MgHf2In (No. 12) / HISS / cell volume V: 171.1 Å³ / number of formula units Z: 2
rutile SnO2 (No. 136) / r²SCANh / cell volume V (6 atoms): 71.70 Å³
chalcopyrite AgGaSe2 / MACE-MPA-0 (machine-learned potential) / cell volume V (16 atoms): 413.6 Å³
RbPbTlBr6 (No. 149) / r²SCAN+rVV10 / cell volume V (Z = 1): 345.8 Å³
Li2BaPu2O7 (No. 139) / r2SCAN / cell volume V (24 atoms): 335.0 Å³
Ba3Ho2Cu2PtO10 (No. 12) / r2SCAN / cell volume V: 513.4 Å³ / number of atoms in the cell: 36
Y2Cu2Sn (No. 65) / PET-OMat-S (machine-learned potential) / cell volume V (Z = 2): 212.0 Å³
NaP2 (C2/m) / r2SCAN / cell volume V (Z = 4): 255.6 Å³